DFT results

Task: estimate the r²SCAN+rVV10 result for SrLuAuSe3 (strontium lutetium gold selenide) [No. 11].
Answer: normalized first moment of the occupied Se 4p projected density of states about the VBM -2.95 eV

Q: What does r²SCAN+rVV10 give for GdYZr2Sb2 (gadolinium yttrium zirconium antimonide) [No. 107]?
A: The principal component of the electric field gradient at the gadolinium site is -7.47 ×10²¹ V/m², the (Vxx − Vyy)/Vzz at the Gd site is 0.00, the Gd quadrupolar coupling magnitude is 229 MHz, the frequency of the uppermost Gd NQR line is 115 MHz, the principal component of the electric field gradient at the yttrium site is -3.94 ×10²¹ V/m² and the (Vxx − Vyy)/Vzz at the Y site is 0.00.

Q: What does r²SCAN with HSE06 band edges give for N vacancy in orthorhombic ZnSiN2 [Pna21] (site 4a at 0.11 0.15 0.41, in the growth that favours it most) (remark: further charges may be stable)?
A: The formation energy (EF = Eg/2) is 3.05 eV.

Q: What does r²SCAN+U give for BaMnO8Se2 [No. 148]?
A: The depth of the opposite-spin VBM below the overall VBM is 1.51 eV and the energy separation between the spin-up and spin-down conduction band minima is 0.23 eV.

Task: estimate the r²SCAN+rVV10 result for Ba2GeS4 [No. 11].
Answer: incompressibility 35 GPa

Q: What does DFT-r2SCAN give for Sr2Ag2TeSF2 [P4mm]?
A: The elastic stiffness constant C11 is 109 GPa, the elastic stiffness constant C12 is 30.3 GPa, the elastic stiffness constant C13 is 43.7 GPa, the elastic stiffness constant C33 is 71.9 GPa, the elastic stiffness constant C44 is 31.1 GPa and the elastic stiffness constant C66 is 23.1 GPa.

Task: estimate the DFT-r2SCAN result for Hf2Fe2Al [Immm].
Answer: 5d orbital population per Hf atom (occupied states) 3.1, centre of gravity of the occupied Hf 5d states with respect to the Fermi energy -2.15 eV, 3d orbital population per Fe atom (occupied states) 6.9, centre of gravity of the occupied Fe 3d states with respect to the Fermi energy -2.14 eV, 3p orbital population per Al atom (occupied states) 2.5 and centre of gravity of the occupied Al 3p states with respect to the Fermi energy -2.98 eV

Q: What does DFT-HSE06 give for a cadmium dopant on a hafnium site in HfO2 glass (mean value for the sites sampled) (remark: this method missed its lab check; a learned potential made the glass; only 3 of 6 sites gave a value)?
A: The vertical charge transition level above the VBM, charge -2 to -1 is 0.23 eV and the Ec − E_vert(-2→-1) is 5.41 eV.

Q: What does G0W0+BSE give for AsBiCaO6 [No. 149]?
A: The ground-state direct-exciton binding energy is 0.739 eV, the excitation energy of the lowest-lying bright excitonic state is 3.038 eV and the n(589 nm) with excitonic effects is 2.114.

Q: What does DFT-r2SCAN give for Hg3O(AsO4) [P21/c]?
A: The mean Bader charge on mercury atoms is 0.94 e, the mean Bader charge on arsenic atoms is 2.77 e and the mean Bader charge on oxygen atoms is -1.12 e.

Q: What does GLLB-SC give for SrS3 [Aea2] (-2.4% biaxial strain in the (001) plane)?
A: The average electron effective mass is 0.84 m_e.

Task: estimate the DFT-HSE06 result for F-43m CdSe(110) on P-4m2 InGaAs2(100) [zincblende (110)] (remark: not checked against measurements).
Answer: valence band offset Ev(CdSe) − Ev(InGaAs2) -0.96 eV and conduction band offset Ec(CdSe) − Ec(InGaAs2) -0.16 eV